Crystal  Symmetry  Functional  Volume of the unit cell [Å³]  Number of formula units Z
Zr4AgAl3  Pmmm  rev-vdW-DF2  153.9  1